compound & space group & method & average volume per atom [Å³ per atom] \\
\hline
V3PdPt4 & Pmmm & r2SCAN & 14.5 \\
α-titanium aluminum carbide 312 & - & r2SCAN, at 300 K with vibrations & 12.8 \\